Simulation summary

Compound; Symmetry; Case; Method; Result
Na2Si2O5; P21/c; at 600 K; r²SCAN; "lattice contribution to the thermal conductivity along a within one grain of size 100 nm 2.5 W m-1 K-1; b-axis lattice thermal conductivity of a single 100 nm grain 2.8 W m-1 K-1; phonon thermal conductivity in the c direction inside one 100 nm grain 1.2 W m-1 K-1"
SrPdAuAg; I-4m2; -; PET-MAD-S 1.6 (machine-learned potential); bulk modulus B0 71 GPa
GeAsSe(1 0 0); C2/m; Se termination above As, from the bulk band edges; HSE; surface ionization potential 5.2 eV
In₂₈Ga₃BO₄₈(1 1 1); P1̄; -; r²SCAN; E_surf 0.9 J/m²